{"compound": "HgZnSeS", "space_group": "R3m, no. 160", "method": "r2SCAN+rVV10", "largest principal value of the r2SCAN BTE lattice thermal conductivity tensor at 300 K [W/mK]": 2.06}
{"compound": "cubic GaN(100)/cubic NaF(100)", "method": "r2SCAN+rVV10", "work of separation [J/m²]": 0.926, "d_min (film–substrate) [Å]": 2.27, "interfacial dipole [eV]": 2.56}
{"compound": "CsMo(SO4)2", "space_group": "P-3, no. 147", "method": "r2SCAN+U", "cesium 5p occupation number per atom": 6.0, "Cs 5p-band center vs. VBM (occupied states) [eV]": -6.58, "molybdenum 4d occupation number per atom": 4.0, "Mo 4d-band center vs. VBM (occupied states) [eV]": -2.71, "sulfur 3p occupation number per atom": 1.2, "S 3p-band center vs. VBM (occupied states) [eV]": -7.34}
{"compound": "La2SnS5", "space_group": "Pbam", "method": "GW (G0W0@HSE06)", "theoretical band gap [eV]": 0.87}
{"compound": "Ge8Se7S", "space_group": "P-1, no. 2", "method": "HSE06 hybrid DFT", "theoretical monolayer energy gap [eV]": 2.01}
{"compound": "Pd-Au-Sn compound Pd6AuSn", "space_group": "C2/m, no. 12", "method": "r2SCAN meta-GGA", "principal EFG component Vzz at the Sn site [×10²¹ V/m²]": -1.87, "asymmetry parameter of the electric field gradient at Sn": 0.79}
{"compound": "TiMnIrSi (titanium manganese iridium silicide)", "space_group": "F-43m, no. 216", "method": "r2SCAN meta-GGA", "high-frequency dielectric constant": 23.9, "lattice contribution to the static dielectric constant": 25.5, "index of refraction (n)": 4.89, "birefringence δ": 0.000, "reflectance in the transparent region below the gap": 0.436, "electronic polarizability [Å³ per formula unit]": 10.7}
{"compound": "InGaZnO4", "space_group": "P2/m", "system": "Ga on Zn's site next to N on O's site, an ordered alloy", "method": "HSE06 hybrid DFT", "pair binding energy ((Ga_Zn-N_O)^1+ formed from Ga_Zn^1+ + N_O^0, energy cost of separating the pair) [eV]": 0.13, "pair binding energy ((Ga_Zn-N_O)^0 formed from Ga_Zn^1+ + N_O^1-, energy cost of separating the pair) [eV]": 0.87}
{"compound": "MnFePd3", "space_group": "C2/m", "method": "r2SCAN meta-GGA", "plasma frequency [eV]": 2.84, "root-mean-square Fermi velocity [×10⁵ m/s]": 3.04, "resistivity–mean free path product (ρλ) [×10⁻¹⁶ Ω m²]": 21.3, "ωp,min [eV]": 2.43, "max. plasma freq. [eV]": 3.17, "resistivity scaling figure of merit ρλ for the best axis [×10⁻¹⁶ Ω m²]": 17.6}
{"compound": "CeSe2Br2", "space_group": "C2/m, no. 12", "method": "r2SCAN+rVV10", "remark": "without LO-TO splitting", "maximum zone-center phonon frequency (no LO-TO splitting) [1/cm]": 313}
{"compound": "Ta-Mo-W compound TaMo2W3", "space_group": "P4/mmm, no. 123", "method": "vdW-DF2", "density of states N(E) averaged over approximately EF ± 0.2 eV [states/eV per atom]": 0.492}
{"compound": "NbMnB3 (niobium manganese boride)", "space_group": "Cmcm, no. 63", "method": "r2SCAN meta-GGA", "avg. Bader vol. (Nb) [Å^3]": 10.9, "avg. Bader vol. (Mn) [Å^3]": 9.5, "avg. Bader vol. (B) [Å^3]": 8.2}
{"compound": "AlS (aluminum sulfide)", "space_group": "R-3m, no. 166", "method": "r2SCAN+rVV10", "density [g/cm3]": 2.09, "ΔE vs. competing phases [meV per atom]": 63, "cohesive energy [eV/atom]": 4.40}
{"compound": "Ti2SnO6 (titanium tin oxide)", "space_group": "P4_2/mnm, no. 136", "method": "DD-r2SCANH with spin-orbit coupling", "difference between the lowest direct and fundamental band gaps (E_dir − Eg) in DD-r2SCANH [eV]": 0.00}
{"compound": "MoO3", "space_group": "Pna21", "method": "r2SCAN meta-GGA", "principal EFG component Vzz at the Mo site [×10²¹ V/m²]": -9.14, "asymmetry parameter of the electric field gradient at Mo": 0.70, "Mo NQCC (absolute value) [MHz]": 4.86, "highest-frequency Mo NQR line [MHz]": 1.35}
{"compound": "Sr2CoSbO6", "space_group": "C2/m", "system": "(001) surface, ending in half a plane of Co over O", "method": "r2SCAN+U", "occupied surface-state energy referenced to the valence band top [eV]": 0.24, "average surface stress (fxx + fyy)/2 (positive in tension) [N/m]": -1.4}
{"compound": "α-quartz SiO2", "system": "C_O-Hf_Si complex", "method": "PBE0", "remark": "C_O–Hf_Si(+2) may not be converged; the host may rearrange around C_O–Hf_Si(+2)", "pair binding energy ((C_O-Hf_Si)^2+ formed from C_O^2+ + Hf_Si^0, energy cost of separating the pair) [eV]": 1.14}
{"compound": "LiSiBO4", "space_group": "I-4", "system": "gap: HSE06, wavelength: 589, thickness: 500", "method": "r2SCAN+rVV10 with independent particles and HSE06's gap, at 589 nm", "refractive index n at 589 nm (below the direct band gap)": 1.602, "double refraction at 589 nm (if that is longer than the direct-gap wavelength)": 0.002}
{"compound": "layered perovskite Rb2NiF4", "system": "300 K", "method": "r2SCAN+U", "lattice contribution to the thermal conductivity parallel to a [W/mK]": 3.5, "κL along b [W/mK]": 3.5, "lattice thermal conductivity along [001] [W/mK]": 2.0}
{"compound": "AgVF6", "space_group": "P42/mcm", "system": "(102) surface, ending in F over F and F, from the bulk band edges", "method": "r2SCAN meta-GGA", "surface electron affinity [eV]": 6.83}
{"compound": "Sc2TiO5 (scandium titanium oxide)", "space_group": "Cmcm, no. 63", "method": "r2SCAN+U", "magnetic moment [μB per atom]": 0.00}
{"compound": "Na-Au compound Na2Au", "space_group": "I4/mcm, no. 140", "method": "r2SCAN meta-GGA", "spectral width of the indefinite-permittivity range [eV]": 0.00, "average interband contribution to Im(ε) in the 800–2500 nm range": 13}
{"compound": "AgGaSnSe4", "space_group": "I-4", "method": "r2SCAN and r2SCAN+rVV10", "remark": "signs depend on the cell's orientation", "r41^ion [pm/V]": -1.54, "r63^ion [pm/V]": -0.02, "r13^ion [pm/V]": 0.40, "r51^ion [pm/V]": -0.01}
{"compound": "InAl2GaAs2Sb2", "space_group": "Pm, no. 6", "system": "biaxial ε∥ = +1.5%, (010) plane", "method": "DFT (PBEsol)", "lowest ω_opt(Γ) (< 0 if imaginary) [1/cm]": 40.45}
{"compound": "BaSr2LaSe4", "space_group": "P2/m", "method": "r2SCAN+rVV10", "principal EFG component Vzz at the Ba site [×10²¹ V/m²]": -2.07, "asymmetry parameter of the electric field gradient at Ba": 0.09, "Ba NQCC (absolute value) [MHz]": 11.8, "highest-frequency Ba NQR line [MHz]": 5.91, "principal EFG component Vzz at the La site [×10²¹ V/m²]": -1.55, "asymmetry parameter of the electric field gradient at La": 0.47}
{"compound": "BaAg2SiSe2S2", "space_group": "C2", "method": "HSE06 hybrid DFT", "theoretical band gap [eV]": 1.56}
{"compound": "KYPdCl6 (potassium yttrium palladium chloride)", "space_group": "P312, no. 149", "method": "r2SCAN+rVV10", "splitting between the top valence band and the next same-spin band [eV]": 0.00}
{"compound": "Ta6TeSe2", "space_group": "C2/m, no. 12", "method": "r2SCAN+rVV10", "plasma frequency [eV]": 1.88, "root-mean-square Fermi velocity [×10⁵ m/s]": 1.94, "resistivity–mean free path product (ρλ) [×10⁻¹⁶ Ω m²]": 31.2, "ωp,min [eV]": 1.56, "max. plasma freq. [eV]": 2.04, "resistivity scaling figure of merit ρλ for the best axis [×10⁻¹⁶ Ω m²]": 27.2}
{"compound": "SrMgOTe", "space_group": "P63mc", "method": "SevenNet-l3i5 (machine-learned potential)", "lowest ω_opt(Γ) (< 0 if imaginary) [1/cm]": 45.42}
{"compound": "Mg-Ag-In compound Mg3Ag2In", "space_group": "P4/mmm, no. 123", "method": "r2SCAN meta-GGA", "bulk modulus B0 [GPa]": 59}
{"compound": "Sr2AlTe4 (strontium aluminum telluride)", "space_group": "P2_1/m, no. 11", "method": "r2SCAN+rVV10", "plasma frequency [eV]": 3.23, "root-mean-square Fermi velocity [×10⁵ m/s]": 14.6, "resistivity–mean free path product (ρλ) [×10⁻¹⁶ Ω m²]": 68.3, "ωp,min [eV]": 0.06, "max. plasma freq. [eV]": 5.59, "resistivity scaling figure of merit ρλ for the best axis [×10⁻¹⁶ Ω m²]": 22.8}
{"compound": "KTlSn2Br6 (potassium thallium tin bromide)", "space_group": "R3, no. 146", "method": "r2SCAN+rVV10", "shortest Sn–Br bond length [Å]": 2.77, "shortest K–Br bond length [Å]": 3.26, "shortest Tl–Br bond length [Å]": 3.33}